DFT results

At the r2SCAN meta-GGA level, Sn3Ni12Mo [P4/mmm] shows a site moments (Mo) of 0.26 μB. According to r2SCAN meta-GGA, Fe4YSb2 [P42/mnm] has a site moments (Y) of -0.14 μB and a site moments (Fe) of 2.78 μB. According to r2SCAN meta-GGA, Mn2VNb [Fm-3m] has a site moments (Nb) of -0.92 μB, a site moments (V) of -2.10 μB and a site moments (Mn) of 2.55 μB. At the r2SCAN+U level, SnVF4 [Cmmm] shows a site moments (V) of 2.26 μB. At the r2SCAN meta-GGA level, Ni2GdCaP2 [P63/mmc] shows a site moments (Gd) of 7.04 μB and a site moments (Ni) of -0.06 μB. At the r2SCAN+rVV10 level, Sr3P [Pnma] shows a site moments (P) of 0.07 μB. At the r2SCAN meta-GGA level, YAg2Cs3F9 [P-3m1] shows a site moments (Ag) of 0.31 μB. According to r2SCAN+rVV10, PaSrBr6 [C2/c] has a site moments (Pa) of 0.97 μB. According to r2SCAN+U, RhCuLa2O6 [P-1] has a site moments (Cu) of 0.68 μB and a site moments (Rh) of 0.56 μB. According to r2SCAN+rVV10, Tl2UPu2S6 [C2/m] has a site moments (U) of 1.93 μB and a site moments (Pu) of 4.72 μB. At the r2SCAN+U level, MnPb2Rb3F9 [P-3m1] shows a site moments (Mn) of 4.24 μB. According to r2SCAN+rVV10, C14H8CuF4N4O4 [P-1] has a site moments (Cu) of 0.66 μB. According to r2SCAN meta-GGA, K4Cu3PdF12 [Im-3m] has a site moments (Cu) of 0.70 μB and a site moments (Pd) of -1.22 μB. At the r2SCAN meta-GGA level, NpLa2CaN4 [Fmm2] shows a site moments (Np) of 2.48 μB. At the r2SCAN+U level, CsNpO5C [P63/mmc] shows a site moments (Np) of 1.56 μB. At the r2SCAN+U level, NbMnO4 [I-4m2] shows a site moments (Mn) of 3.48 μB. At the r2SCAN meta-GGA level, Ga3RhNi12 [P4/mmm] shows a site moments (Rh) of 0.90 μB. According to r2SCAN meta-GGA, FeMnTa2 [P4/mmm] has a site moments (Ta) of -0.11 μB, a site moments (Mn) of -0.14 μB and a site moments (Fe) of 1.51 μB. At the r2SCAN meta-GGA level, AlRh3Fe2 [Cmmm] shows a site moments (Fe) of 3.40 μB and a site moments (Al) of -0.04 μB. According to r2SCAN meta-GGA, CuCe2O2Se2 [P42/nmc] has a site moments (Ce) of 0.56 μB, a site moments (Cu) of -0.06 μB, a site moments (O) of -0.03 μB and a site moments (Se) of -0.04 μB. According to r2SCAN+U+rVV10, RhCo2RbCl8 [R-3] has a site moments (Co) of 2.54 μB and a site moments (Rh) of 0.04 μB. At the r2SCAN meta-GGA level, NiCo2MnN [P4/mmm] shows a site moments (Mn) of 3.06 μB, a site moments (Co) of 1.58 μB, a site moments (Ni) of 0.84 μB and a site moments (N) of 0.06 μB. At the r2SCAN meta-GGA level, Ga3MnY2 [P63/mmc] shows a site moments (Y) of -0.06 μB, a site moments (Mn) of 3.73 μB and a site moments (Ga) of -0.04 μB. At the r2SCAN meta-GGA level, La2Sc2Mg15 [R-3m] shows a site moments (Sc) of 0.40 μB.